First-principles data

1. Cu2SiTe2Se [#36], p-type conduction: HSE06+SOC highest power factor over relaxation time (300 K) 12 ×10¹⁰ W/(m K² s), highest power factor over relaxation time (600 K) 26 ×10¹⁰ W/(m K² s), highest power factor over relaxation time (900 K) 39 ×10¹⁰ W/(m K² s)
2. VB4O7 [Cmcm], at 600 K: r²SCAN+U lattice thermal conductivity 13 W/(m K), isotopically pure lattice thermal conductivity 13 W/(m K), lattice thermal conductivity in 100 nm grains 9.1 W/(m K), lattice thermal diffusivity 3.0 mm²/s, isochoric heat capacity 4.28 MJ/(m³ K), heat capacity weighted anharmonic linewidth percent of frequency 1.7